DFT results

| Formula | Symmetry | Functional | L* value | a* | Color parameter b* | CIELAB chroma |
|---|---|---|---|---|---|---|
| uranium scandium antimonide (U3ScSb5) | P6_3/mcm | r2SCAN+rVV10 | 77 | -1 | 3 | 3 |